Simulation summary

- Al1 Mn1 (space group Pm-3m), platinum-for-manganese substitution, Pt doping level: 25%: LDA density of states within about 0.4 eV of the Fermi level 0.745 states/eV per atom, spin polarisation near the Fermi level -64.19 %, net spin moment of the cell 4.396 μB, largest spin moment on one atom 1.462 μB